Crystal & Symmetry & System & Functional & Result \\
\hline
Bi1 La2 O2 P1 Pd2 & P4mm, no. 99 & - & PBEsol+DMFT & largest lasting moment of a d shell in the paramagnet 0.024 μB; largest instantaneous moment of a d shell 0.760 μB; mass enhancement of the quasiparticles 1.018 \\
Al2 Fe3 Si3 & P-1, no. 2 & - & PBEsol+DMFT & largest lasting moment of a d shell in the paramagnet 0.057 μB; largest instantaneous moment of a d shell 1.590 μB \\
Sc4RuAu2Ga & R-3m & - & PBEsol+DMFT & largest lasting moment of a d shell in the paramagnet 0.045 μB; largest instantaneous moment of a d shell 1.455 μB; mass enhancement of the quasiparticles 1.019 \\
Cd1 Cu3 Rh2 & Cmmm, no. 65 & - & PBEsol+DMFT & largest lasting moment of a d shell in the paramagnet 0.194 μB; largest instantaneous moment of a d shell 1.156 μB; mass enhancement of the quasiparticles 1.233 \\
Ir3Co & Imm2 & - & PBEsol+DMFT & largest lasting moment of a d shell in the paramagnet 0.815 μB; largest instantaneous moment of a d shell 1.666 μB \\
Mg1 Ni1(10-10) surface & P6_3/mmc, no. 194 & 4.3 Å slab & PBEsol+DMFT & largest lasting moment of a d shell in the paramagnet 0.180 μB; largest instantaneous moment of a d shell 0.890 μB; mass enhancement of the quasiparticles 1.520 \\
manganese(III) sulfide & R-3c, no. 167 & - & PBEsol+DMFT & largest lasting moment of a d shell in the paramagnet 3.115 μB; largest instantaneous moment of a d shell 3.420 μB \\
Fe1 Pt2 Ti1(100) surface & I4/mmm, no. 139 & 7.7 Å slab & PBEsol+DMFT & largest lasting moment of a d shell in the paramagnet 2.795 μB; largest instantaneous moment of a d shell 2.917 μB \\
Ba1 Co1 P2 V1 & I-4m2, no. 119 & - & PBEsol+DMFT & largest lasting moment of a d shell in the paramagnet 0.595 μB; largest instantaneous moment of a d shell 1.948 μB; mass enhancement of the quasiparticles 1.554 \\
Fe4CoPt2Ni & P4mm & (110) surface, 3.8 Å film & PBEsol+DMFT & largest lasting moment of a d shell in the paramagnet 2.919 μB; largest instantaneous moment of a d shell 3.034 μB \\
molybdenum phosphide & P-6m2, no. 187 & +1.5% shear deformation between [11-20] and [1-100] & PBEsol+DMFT & largest lasting moment of a d shell in the paramagnet 0.085 μB; largest instantaneous moment of a d shell 1.717 μB; mass enhancement of the quasiparticles 1.091 \\
Cr1 Mn3 Si4 Y2 & P-4m2, no. 115 & - & PBEsol+DMFT & largest lasting moment of a d shell in the paramagnet 1.914 μB; largest instantaneous moment of a d shell 2.584 μB \\
Cr1 In1 Pt2 & P4/mmm, no. 123 & +2.4% biaxial (001) strain at constant perpendicular cell length & PBEsol+DMFT & largest lasting moment of a d shell in the paramagnet 4.328 μB; largest instantaneous moment of a d shell 4.415 μB \\
Ga5 Hf1 Ti2 & I4mm, no. 107 & - & PBEsol+DMFT & largest lasting moment of a d shell in the paramagnet 0.178 μB; largest instantaneous moment of a d shell 1.644 μB; mass enhancement of the quasiparticles 1.138 \\
Fe8GaP4 & I4/m & - & PBEsol+DMFT & largest lasting moment of a d shell in the paramagnet 1.071 μB; largest instantaneous moment of a d shell 2.054 μB; mass enhancement of the quasiparticles 2.049 \\
Fe3GaN & Cmcm & +1.5% biaxial strain in the (001) plane & PBEsol+DMFT & largest lasting moment of a d shell in the paramagnet 1.761 μB; largest instantaneous moment of a d shell 2.316 μB; mass enhancement of the quasiparticles 3.752 \\
Hf1 Ni2 Si2 & I4/mmm, no. 139 & +1.5% uniaxial strain parallel to [100] & PBEsol+DMFT & largest lasting moment of a d shell in the paramagnet 0.048 μB; largest instantaneous moment of a d shell 0.963 μB; mass enhancement of the quasiparticles 1.133 \\
Heusler TiCo2Al & - & - & PBEsol+DMFT & largest lasting moment of a d shell in the paramagnet 0.361 μB; largest instantaneous moment of a d shell 1.582 μB \\
Ni1 Pt1 Zn1 Zr1 & Imm2, no. 44 & - & PBEsol+DMFT & largest lasting moment of a d shell in the paramagnet 0.117 μB; largest instantaneous moment of a d shell 1.001 μB; mass enhancement of the quasiparticles 1.206 \\
Au1 Nb1 Pt1 & Cmcm, no. 63 & - & PBEsol+DMFT & largest lasting moment of a d shell in the paramagnet 0.112 μB; largest instantaneous moment of a d shell 1.738 μB; mass enhancement of the quasiparticles 1.073 \\
WRu3O8 & Immm & - & PBEsol+DMFT & largest lasting moment of a d shell in the paramagnet 0.464 μB; largest instantaneous moment of a d shell 1.537 μB; mass enhancement of the quasiparticles 1.519 \\
Mo3 S6 Te2 W1 & P3m1, no. 156 & - & PBEsol+DMFT & largest lasting moment of a d shell in the paramagnet 0.039 μB; largest instantaneous moment of a d shell 1.755 μB \\
Nb1 Ni3 Si4 & R3, no. 146 & - & PBEsol+DMFT & largest lasting moment of a d shell in the paramagnet 0.090 μB; largest instantaneous moment of a d shell 1.706 μB; mass enhancement of the quasiparticles 1.143 \\
C3 Cr2 Ta4 & P3m1, no. 156 & - & PBEsol+DMFT & largest lasting moment of a d shell in the paramagnet 0.246 μB; largest instantaneous moment of a d shell 1.960 μB; mass enhancement of the quasiparticles 1.214 \\